Calculated properties

NiZnAg2F6 (space group P-1) was studied in r2SCAN+U (remark: without LO-TO splitting), where its highest phonon wavenumber at q = 0 (without LO–TO splitting) equals 518 cm⁻¹.
BiAuNaCs (space group Ama2) was studied in r²SCAN (remark: without LO-TO splitting), where its highest phonon wavenumber at q = 0 (without LO–TO splitting) equals 152 cm⁻¹.
Within HSE06, SnPt6Ta (space group P4/mmm) (remark: without LO-TO splitting) is found to have a highest phonon wavenumber at q = 0 (without LO–TO splitting) of 178 cm⁻¹.
Ga3Na4Si3O12Br sodalite was studied in r²SCAN (remark: without LO-TO splitting), where its highest phonon wavenumber at q = 0 (without LO–TO splitting) equals 1055 cm⁻¹.